Mg₂AgInTe₄ (space group #121), Ge_In center, 1 in 4 by OFR2 → substitution energy 1.53 eV
Zr₂TiIr₂In₃ (space group #38) by DFT (r2SCAN) → unscreened plasma energy of free electrons 2.64 eV, least unscreened plasma energy over polarisations 1.74 eV, lowest plasmon 14.09 eV, plasmonic quality −ε1/ε2 at 633 nm 0.04, sunlight absorbed by an opaque piece 40 %, daylight through a 10 nm film 19 %
FeScIn₂O₆ (space group #146) by r2SCAN+SOC → magnetic anisotropy constant 0.058 MJ/m³, magnetic anisotropy energy 0.043 meV per magnetic atom
(0 1 0) Sc₂Ru₃Al surface (space group #65), 6.6 Å film by hybrid DFT (HSE06) (remark: doubtful) → work function 4.37 eV
BaAl₄S₇ (space group #31), n-type conduction by r2SCAN+SOC → Seebeck coefficient at 300 K (doping 1e+18 per cm³) -442 μV/K, Seebeck coefficient at 300 K (doping 1e+19 per cm³) -249 μV/K, Seebeck coefficient at 300 K (doping 1e+20 per cm³) -93 μV/K, Seebeck coefficient at 300 K (doping 1e+21 per cm³) -47 μV/K
SrCrF₄ (space group #140), spins alternating (101) planes by TASK → calculated band gap 2.77 eV
Sr₂Sb₂O₇ weberite by hybrid DFT (HSE06) → complexity factor of the electrons in HSE06 1, electron mass in HSE06, in the lightest direction 0.32 mₑ, electron mass in HSE06, in the heaviest direction 0.35 mₑ, assured complexity factor of the electrons in HSE06 1, assured density-of-states mass of the electrons in HSE06 0.33 mₑ, least vertical distance from the electrons' band to the next, near its edge, in HSE06, up to 5 eV 3.29 eV
Cr₂WMoN₄ (space group #156) by DFT (r2SCAN) → lattice constant a 2.787 Å, lattice constant c 21.64 Å
V₄Ga₅Al (space group #83) by DFT (r2SCAN) → electrons per atom (filled shells, V 3d) 4.0, band centre from the Fermi level (filled shells, V 3d) -1.76 eV, electrons per atom (filled shells, Ga 4s) 1.0, band centre from the Fermi level (filled shells, Ga 4s) -7.20 eV, electrons per atom (filled shells, Ga 4p) 2.3, band centre from the Fermi level (filled shells, Ga 4p) -4.17 eV
RbPt₂IrSe₆ (space group #12) by hybrid DFT (HSE06) → calculated band gap 1.77 eV
GaₓMo₁₋ₓN (x = 0.75) (space group #186), random mixed crystal by DFT (r2SCAN) → formation energy -0.38 eV per atom
Ba₄InGe₃ (space group #25) by DFT (r2SCAN) → nearest neighbours (Ge–Ge) 2.71 Å, nearest neighbours (In–Ge) 2.79 Å, nearest neighbours (Ba–Ge) 3.48 Å, nearest neighbours (Ba–In) 3.53 Å
NiIr5 (space group Cmmm) by DFT (r2SCAN) → formation energy 0.04 eV per atom
LiMoOsAl (space group #216) by DFT (r2SCAN) → formation energy -0.34 eV per atom
TiCu₂ (space group #63), at 600 K by DFT (r2SCAN) (remark: metallic, and in good metals electrons carry most of the heat; the lattice part leaves out scattering by electrons, so may be too high) → lattice thermal conductivity 4.0 W/(m K), isotopically pure lattice thermal conductivity 4.0 W/(m K), lattice thermal conductivity in 100 nm grains 3.5 W/(m K), lattice thermal diffusivity 1.3 mm²/s, isochoric heat capacity 3.10 MJ/(m³ K), heat capacity weighted anharmonic linewidth percent of frequency 2.4
CdI2-type TiCl2 (space group P-3m1) by r2SCAN+rVV10 → spin moment of Ti 1.40 μB
K₃Pm₂TmTe₆ (space group #12) by hybrid DFT (HSE06) (remark: 4f levels left out) → calculated band gap 1.89 eV
(0 1 1) WMo₂Al surface (space group #40), terminated by Mo₂Al over W by DFT (r2SCAN) → work function 4.65 eV
laitakarite (Bi₄Se₃), hole carriers by HSE06+SOC → highest power factor over relaxation time (600 K) 8.0 ×10¹⁰ W/(m K² s), highest power factor over relaxation time (900 K) 7.3 ×10¹⁰ W/(m K² s)
Co₂WGa (space group #123) by DFT (r2SCAN) → mean Bader charge (Co) -0.33 e, mean Bader charge (W) 0.44 e, mean Bader charge (Ga) 0.22 e
CsCuBr3 (space group C2221), (110) surface, ending in Cs over Br by r2SCAN+rVV10 → surface energy 0.25 J/m²
RbGa(HPO3)2 (space group P63mc) by r2SCAN+SOC → r2SCAN gap with the coupling 5.32 eV
Ra₃SrPo₄ (space group #65) by r2SCAN shifted to the HSE06 gap+SOC → refractive index at long wavelengths 2.55, electronic permittivity 6.49, refractive index at 589 nm 3.04, birefringence at long wavelengths 0.005, birefringence at 589 nm 0.033, onset of direct absorption at 1 per μm 1.72 eV
F-43m indium phosphide (110) grown on Pnma scandium aluminate (100) by r2SCAN+rVV10 with HSE06 band edges → valence offset (film less substrate) 3.31 eV, conduction offset (film less substrate) -1.84 eV